DFT results

The (0001) surface plane of MgBe2P2 in #164 was studied in the study of adsorption in HSE06 (starting from r2SCAN+rVV10's structures), where its E_ads of CO (HSE06) equals -0.47 eV.
Within the study of adsorption in HSE06 (starting from r2SCAN+rVV10's structures), the (001) surface plane of Na8Au2Te5Cl30 in #2 (slab: large) is found to have an E_ads of CO (HSE06) of -0.70 eV.